DFT results

According to GGA-PBEsol, SnGe5Pb2 (Pmm2) has a unit cell volume of 227.5 Å³ and a number of formula units Z of 1.

According to rVV10, VPb2I6 (C2/m) has a cell volume of 719.1 Å³ and a number of formula units Z of 2.

At the r²SCAN level, TiW7O16 (P1) shows a unit-cell volume (Z = 1) of 241.8 Å³ and a volume per atom of 10.08 Å³.

At the HSE06+D3(BJ) level, ZrTa2MoS8 (Pmm2) shows a cell volume (Z = 1) of 223.8 Å³.

At the r2SCAN+rVV10 level, tetragonal Ge2SiP4 (P-42m, no. 111) shows a unit-cell volume of 137.1 Å³ and a number of formula units Z of 1.

According to MACE-MPA-0 (machine-learned potential), double perovskite MgLa2TiO6 has a conventional cell volume (20 atoms) of 249.9 Å³ and a volume per atom of 12.50 Å³.

At the r²SCAN level, LaRuF6 (Fm-3m) shows a unit cell volume of 644.2 Å³ and a number of formula units Z of 4.

At the r2SCAN+rVV10 level, tetragonal CsSrMgF5 (P4/nmm, no. 129) shows a cell volume (Z = 2) of 241.1 Å³.

According to HSE, orthorhombic TaRuAl (Imma, no. 74) has a unit-cell volume (12 atoms) of 181.3 Å³ and a volume per atom of 15.11 Å³.

According to r2SCAN+U, monoclinic MnCl3 (C2/c, no. 15) has a unit cell volume (Z = 4) of 357.4 Å³ and a volume per atom of 22.34 Å³.

At the r²SCAN level, Cs2TeO3 (P321) shows a cell volume (Z = 2) of 319.8 Å³.

At the PBE+D3(BJ) level, 15R-ZnS (R3m, no. 160) shows a unit cell volume (hexagonal axes, 30 atoms) of 587.2 Å³.

At the LAK level, triclinic WOF4 (P-1, no. 2) shows a unit cell volume of 325.0 Å³ and a number of formula units Z of 4.

According to LDA, Fe3Al2Si4 (Cmcm) has a unit-cell volume of 427.7 Å³ and a number of atoms in the cell of 36.

At the GGA-PBEsol level, orthorhombic Ti2NbSn (Cmcm, no. 63) shows a unit cell volume of 279.8 Å³, a number of atoms in the cell of 16 and a volume per atom of 17.49 Å³.

According to r²SCAN, triclinic LiAgIn2Se3Te (P1, no. 1) has a unit cell volume (Z = 1) of 229.7 Å³ and a volume per atom of 28.71 Å³.

At the HSE level, trigonal MnNiSe2O8 (P-3m1, no. 164) (remark: not the ground state) shows a volume of the conventional unit cell (Z = 1) of 154.6 Å³ and a volume per atom of 12.88 Å³.

At the r²SCAN level, Ga2AsPS6Se2 (P1) shows a unit cell volume (12 atoms) of 294.7 Å³.

According to PET-MAD-S 1.6 (machine-learned potential), monoclinic NbW2SiGe5 (Cm, no. 8) has a cell volume (Z = 2) of 272.5 Å³.

According to r²SCAN, ZrCoZnIn (F-43m) has a volume of the unit cell of 264.0 Å³ and a number of formula units Z of 4.

At the r2SCAN+rVV10 level, tetragonal Rb4GaBr5 (I4, no. 79) shows a unit cell volume (Z = 2) of 763.6 Å³ and a volume per atom of 38.18 Å³.

At the GGA-PBEsol level, CdPb3S2Se2 (Pmm2) shows a volume of the conventional unit cell of 204.1 Å³ and a number of atoms in the cell of 8.

According to GGA-PBEsol, Co4Mn3NiB4 (Amm2) has a volume of the conventional unit cell of 205.7 Å³ and a number of atoms in the cell of 24.

At the r2SCAN+U level, monoclinic TlPuO(AsO4) (C2/c, no. 15) shows a unit cell volume of 537.0 Å³, a number of formula units Z of 4 and a volume per atom of 16.78 Å³.

According to r²SCAN, NaHg2 (P6/mmm) has a cell volume of 72.78 Å³ and a number of formula units Z of 1.

At the MS0 level, orthorhombic Y2S2Te (Immm, no. 71) shows a unit cell volume of 305.8 Å³ and a number of formula units Z of 2.

At the r²SCAN level, orthorhombic WCr2Pt8 (Immm, no. 71) shows a volume of the unit cell (Z = 2) of 345.4 Å³.

At the r²SCAN level, Ho2CF2 (P-3m1) shows a unit cell volume of 71.40 Å³ and a number of formula units Z of 1.

According to r²SCAN, trigonal Fr2HfH6 (P-3m1, no. 164) has a volume of the conventional unit cell (9 atoms) of 186.8 Å³.

At the r²SCAN level, hexagonal Sc3InO (P6_3/mmc, no. 194) shows a volume of the unit cell of 179.9 Å³ and a number of atoms in the cell of 10.

According to MACE-MPA-0 (machine-learned potential), orthorhombic TaNbZr2Ti4As4 (Amm2, no. 38) has a unit-cell volume (24 atoms) of 401.9 Å³.

At the MACE-MPA-0 (machine-learned potential) level, tetragonal Ir2Cu (I4/mmm, no. 139) shows a cell volume V of 82.73 Å³ and a number of atoms in the cell of 6.